r2SCAN+rVV10 run on C14H12Br2CdN4S2 (P-1) finished: unit-cell volume (70 atoms) = 858.2 Å³
MACE-MPA-0 (machine-learned potential) run on tetragonal spinel ZnV2O4 finished: unit-cell volume = 314.5 Å³, number of formula units Z = 4
r2SCAN meta-GGA run on Zr6FeTeS (P-6) finished: unit-cell volume (9 atoms) = 177.5 Å³
r2SCAN meta-GGA run on Sr2FeRhO6 (P-6m2) finished: unit-cell volume (20 atoms) = 242.8 Å³, volume per atom = 12.14 Å³
PET-MAD-S 1.6 (machine-learned potential) run on Sn3Ge5 (Cm) finished: unit-cell volume = 441.4 Å³, number of formula units Z = 2, volume per atom = 27.59 Å³
optB88-vdW run on tetragonal BiOI (P4/nmm) finished: unit-cell volume = 151.3 Å³, number of atoms in the cell = 6
r2SCAN meta-GGA run on TiTa2Ru4Al (P4/mmm) finished: unit-cell volume = 118.2 Å³, number of atoms in the cell = 8
PET-MAD-S 1.6 (machine-learned potential) run on Zn3P2 (P-3m1) finished: unit-cell volume = 82.50 Å³, number of formula units Z = 1, volume per atom = 16.50 Å³
DFT (PBEsol) run on ZrIn3 (I4/mmm) finished: unit-cell volume (8 atoms) = 174.2 Å³
r2SCAN meta-GGA run on Ba2Bi2O2Se3 (C2/m) finished: unit-cell volume = 485.3 Å³, number of formula units Z = 2, volume per atom = 26.96 Å³
r2SCAN meta-GGA run on Y4Ir3Ag (P4/mmm) finished: unit-cell volume (Z = 1) = 165.9 Å³
MACE-MPA-0 (machine-learned potential) run on HgCdSSe (R3m) finished: unit-cell volume (hexagonal axes) = 687.9 Å³, number of atoms in the cell = 24